Simulation summary

1. W3Rh (Pm-3m): SevenNet-l3i5 (machine-learned potential) volume of the conventional unit cell (Z = 1) 63.24 Å³
2. AlCo$_2$Cu (P4/mmm): HSE06 hybrid DFT (remark: doubtful: it relaxed to a cell whose proportions differ from the given one's by over 8%) volume of the conventional unit cell (Z = 1) 48.96 Å³